First-principles data

formula & space group & functional & remark & result \\
\hline
trigonal Lu$_{2}$H$_{2}$ClI$_{3}$ & P3m1 & DFT (LDA) & - & formation energy -1.57 eV/atom \\
cubic Ac(111) on a cubic Si(111) substrate & - & r²SCAN+rVV10 with HSE06 band edges & this method failed a lab check: a barrier's change between two metals on one substrate & electron barrier 0.389 eV; hole barrier 0.727 eV \\
tetragonal Sr$_{2}$CaPt$_{4}$Ge$_{3}$ & P$\bar{4}$m2 & DFT-r2SCAN & - & interband ε2 (0.5 eV) 72; interband ε2 (0.75 eV) 44; interband ε2 (1 eV) 33; interband ε2 (1.25 eV) 20; interband ε2 (1.5 eV) 17; interband ε2 (2 eV) 7.5 \\
monoclinic Ca$_{8}$MgRh$_{2}$ & C2/m & DFT-r2SCAN & elastically unstable & elastic constant (C44) 10.0 GPa; elastic constant (C55) 18.7 GPa; elastic constant (C66) -1.5 GPa; elastic constant (C15) -4.2 GPa; elastic constant (C25) -4.1 GPa; elastic constant (C35) 0.3 GPa \\